Calculated properties

CsPtWO6 (cesium platinum tungsten oxide) (Imma, orthorhombic) | r2SCAN meta-GGA | distance to the convex hull 62 meV atom⁻¹ | E_coh 5.10 eV atom⁻¹ | DOS at the Fermi level 0.31 per eV per atom | γ_band 6.57 mJ/(mol K²) | density ρ 7.52 g cm⁻³ | DFT+SOC formation energy -1.625 eV atom⁻¹
Ca3Si2 (calcium silicide) (P4/mbm, tetragonal) | r2SCAN meta-GGA | distance to the convex hull 81 meV atom⁻¹ | E_coh 3.61 eV atom⁻¹ | DOS at the Fermi level 0.50 per eV per atom | γ_band 5.90 mJ/(mol K²) | density ρ 2.23 g cm⁻³
TaNbSe6 (tantalum niobium selenide) (Pm, monoclinic) | r2SCAN+rVV10, harmonic | band-edge frequency ratio f_upper/f_lower of the first phononic bandgap calculated with r2SCAN (1 if no gap exists) 1 | zero-point energy E_ZP from r2SCAN phonons 29.5 meV atom⁻¹ | harmonic vibrational entropy at 298 K from r2SCAN 276.8 J/(mol K)
intermetallic Y4Mg3Co (P4/mmm, tetragonal) | r2SCAN meta-GGA | distance to the convex hull 6 meV atom⁻¹ | E_coh 3.40 eV atom⁻¹ | DOS at the Fermi level 0.70 per eV per atom | γ_band 13.12 mJ/(mol K²) | density ρ 3.94 g cm⁻³
intermetallic TaFe2Ni (P4/mmm, tetragonal) | r2SCAN meta-GGA | distance to the convex hull 122 meV atom⁻¹ | E_coh 5.52 eV atom⁻¹ | DOS at the Fermi level 0.47 per eV per atom | γ_band 4.48 mJ/(mol K²) | density ρ 11.72 g cm⁻³ | DFT+SOC formation energy -0.039 eV atom⁻¹
Ge3HfO8 (C2/m, monoclinic) | PET-OMAD-S (machine-learned potential) | minimum optical phonon frequency ω_min at the Γ point (imaginary modes negative) 73.11 cm^-1 | directionally averaged linear coefficient of thermal expansion (CTE) at 300 K 4.357 ×10⁻⁶ K⁻¹ | average Grüneisen parameter at 300 K 0.956 | constant-pressure heat capacity (Cp) at 300 K 218.9 J/(mol K) | entropy (298.15 K) 198.0 J/(mol K)
a-Sb24Te26S50 | r2SCAN+rVV10 (remark: a learned potential made the glass) | vibrational contribution to the entropy at 300 K 4.85 k_B per atom | zero-point energy per atom 28.7 meV atom⁻¹
BaGa2Se2S2 (Cccm, orthorhombic) | r2SCAN+rVV10 | vibrational entropy at 50 K 35.0 J/(mol K) | vibrational entropy at 100 K 92.4 J/(mol K) | vibrational entropy at 200 K 183.4 J/(mol K) | vibrational entropy at 298 K 246.4 J/(mol K) | vibrational entropy at 600 K 363.3 J/(mol K) | vibrational entropy at 1000 K 451.5 J/(mol K)